Calculated properties

Task: estimate the PBEsol result for BePbSSe [Pmm2].
Answer: volume of the conventional unit cell (4 atoms) 93.82 Å³ and volume per atom 23.45 Å³

Task: estimate the GFN1-xTB (tight binding) result for Sn6SiC [P3m1].
Answer: volume of the conventional unit cell 211.1 Å³ and number of formula units Z 1

Q: What does r2SCAN+SOC give for ZnSi [Pnma]?
A: The cell volume (8 atoms) is 133.6 Å³ and the volume per atom is 16.70 Å³.

Q: What does PBEsol give for Ruddlesden-Popper SnSr2O4 [I4/mmm]?
A: The conventional cell volume (14 atoms) is 207.3 Å³ and the volume per atom is 14.81 Å³.